Simulation summary

We ran DFT-r2SCAN on Pt3Au2In8 [Cmmm, orthorhombic] and found that its colour parameter L* is 84, its CIELAB red-green coordinate a* is 1, its color parameter b* is 2 and its chroma C* is 2.
We ran SOGGA11-X on HfTiPt2S8 [P2/m, monoclinic] and found that its theoretical bandgap is 3.0 eV.
When Cd9O2S7 [P-4m2, tetragonal] is calculated with DFT-r2SCAN, the density ρ is 5.11 g/cm3, the ΔE vs. competing phases is 35 meV/atom and the cohesive energy per atom is 2.87 eV/atom.
When the point defect Be_i in Ba2Si5N8 [Pmn21, orthorhombic] is calculated with the study of a defect (r2SCAN, against HSE06's band edges), the defect formation energy at mid-gap under the most favorable growth conditions is 1.84 eV and the energy to form the interstitial from its elemental reservoir at a mid-gap Fermi level is 0.91 eV.
When RbNaZnBr4 [P21/m, monoclinic] is calculated with r2SCAN+rVV10, the E_hull is 14 meV/atom, the cohesive energy per atom is 2.90 eV/atom and the density ρ is 3.78 g/cm3.
When TiNbC [P-3m1, trigonal] (4 + 4 superlattice) is calculated with r2SCAN+SOC (remark: doubtful: it includes the strain energy of another functional's geometry), the E_form is -0.7 eV/atom.
We ran DFT-HSE06 on Sr4Li3AgTe4F4 [I-42m, tetragonal] (-2% uniaxial strain along [110]) and found that its theoretical minimum direct band gap is 3.228 eV.
When RbIn(SeO3)2 [Pnma, orthorhombic] is calculated with r2SCAN shifted to the HSE06 gap, the na(589 nm) is 1.80, the refractive index nb at 589 nm is 1.84 and the refractive index at 589 nm for light polarized along c is 1.74.
We ran DFT-PBEsol on stannite Cu2MnSnS4 [I-42m, tetragonal] (+1% biaxial strain in the (110) plane) and found that its lowest zone-center optical phonon frequency (negative if imaginary) is 72.61 cm^-1.
When TaAl [P21/m] is calculated with DFT-PBEsol, the volume per atom is 16 Å3/atom.
We ran r2SCANh on MoBr3 [Pmmn] and found that its spin moment per Mo atom is 2.07 μ_B.
We ran r2SCAN+rVV10 on orthorhombic Sb2Se3 [Pnma] and found that its rms vibrational amplitude of antimony along a single axis at T = 298 K is 0.132 Å and its rms vibrational amplitude of selenium along a single axis at T = 298 K is 0.120 Å.
We ran DFT-r2SCAN on Nb12Mn12Ge3Si5B4 [P-6] and found that its density ρ is 7.34 g/cm3, its ΔE vs. competing phases is 51 meV/atom, its cohesive energy per atom is 5.38 eV/atom and its DOS(EF) is 0.57 per eV per atom.
When Sc6Ge2AsS3 [C2/m, monoclinic] is calculated with DFT-r2SCAN, the average Bader volume of Sc is 11.1 Å³, the average Bader volume of Ge is 29.2 Å³, the average Bader volume of As is 28.9 Å³ and the average Bader volume of S is 26.3 Å³.
We ran DFT-HSE06 on spinel MgIn2O4 and found that its theoretical bandgap is 3.5 eV.
When Zn2GeSe4 [I-42m, tetragonal] is calculated with r2SCAN+rVV10, the bulk modulus B0 is 44 GPa.